Calculated properties

PBEsol gives PtAu (space group P4/mmm) a unit cell volume of 95.65 Å³ and a number of atoms in the cell of 6.
r2SCAN+SOC predicts that Rb2TeBr4 (space group I4/mmm) has a unit cell volume of 555.4 Å³ and a number of atoms in the cell of 14.
r2SCAN predicts that Na2BaGa2O2N2 (space group P42/m) has a unit cell volume (Z = 2) of 253.1 Å³ and a volume per atom of 14.06 Å³.
r2SCAN+rVV10 gives HgBO2 (space group Cmce) a unit cell volume (32 atoms) of 417.3 Å³ and a volume per atom of 13.04 Å³.
HSE03 gives Mg4Co2NiZn (space group R-3m) a unit cell volume (hexagonal axes) of 382.5 Å³ and a number of atoms in the cell of 24.
PBEsol predicts that NbMoSi (space group Pnma) has a unit cell volume (12 atoms) of 182.6 Å³ and a volume per atom of 15.22 Å³.
r2SCAN gives La3Pd4Se (space group P4/mmm) a unit cell volume of 189.9 Å³ and a number of atoms in the cell of 8.
r2SCAN predicts that GdGa2 (space group P6/mmm) has a unit cell volume (3 atoms) of 63.81 Å³.